Computed values

We ran HSE06 on RaCdOTe in P63mc and found that its calculated least direct gap is 2.39 eV, its calculated band gap with spin-orbit coupling is 2.11 eV and its calculated least direct gap with spin-orbit coupling is 2.11 eV.
When a neutral H interstitial in Sc2Te in I4/mmm (30-atom cell, Sc-rich) is calculated with PET-OMat-S (machine-learned potential), the formation energy is -0.73 eV.
We ran r²SCAN on CsScTe2 in No. 194 (on the lattice of RbScTe2) and found that its bulk modulus is 41 GPa.
We ran r²SCAN+rVV10 on Rb3Cu2PuCl9 in No. 12 and found that its states at Fermi level with spin-orbit coupling is 0.30 per eV per atom.
When Zr2Ta2NbFe in No. 12 is calculated with r²SCAN, the density is 10.32 g/cm³, the mean distance to the nearest neighbour is 2.744 Å, the lattice constant a is 8.774 Å, the lattice constant b is 5.640 Å, the lattice constant c is 5.210 Å and the β of the conventional cell is 120.1 °.
When MnCo7 in No. 225 (+0.5% biaxial strain in the (110) plane) is calculated with PBEsol (remark: doubtful), the magnetic moment is 1.66 μB/atom.
When VMo2Si in No. 40 is calculated with r²SCAN, the states at the Fermi level is 0.46 per eV per atom.
We ran r²SCAN on SrAuIn in No. 189 and found that its permittivity at 633 nm (ε1) is -9.9 and its permittivity at 633 nm (ε2) is 15.
When TiVSn2S8 in No. 164 is calculated with r²SCAN+D3(BJ), the density of states within about 0.4 eV of the Fermi level is 0.265 states/eV per atom, the spin polarisation near the Fermi level is 74.38 % and the largest spin moment on one atom is 1.351 μB.
When Hf2SnSSe5 in No. 156 is calculated with RS-DDH, the calculated band gap is 1.11 eV.
When a neutral titanium monovacancy in TiNb2C2 in No. 15 (Ti-rich) is calculated with r²SCAN, the unrelaxed formation energy is 5.46 eV and the change of net moment is 0.0 μB.
When a small hole polaron in tricalcium tungstate in No. 14 is calculated with r²SCAN, the trapping energy is 0.90 eV, the level above valence band is 2.24 eV, the distortion energy is 1.34 eV and the hopping barrier is 0.42 eV.
We ran r²SCAN on CuMgS3 in No. 15 and found that its volume is 19.4 Å³/atom.
When ordered Hg0.75Cd0.25O in No. 166 is calculated with HSE06, the calculated band gap is 0.90 eV.
When CdIr2Sn2 in P-3m1 is calculated with SCAN, the density of states within about 0.2 eV of the Fermi level is 0.354 states/eV per atom.
When C4Si in No. 160 (-1.2% uniaxial strain along [0001]) is calculated with PET-MAD-S 1.6+D3(BJ) (machine-learned potential), the energy relative to the unstrained cell is 3.196 meV/atom and the uniaxial stress, positive in tension is -11.46 GPa.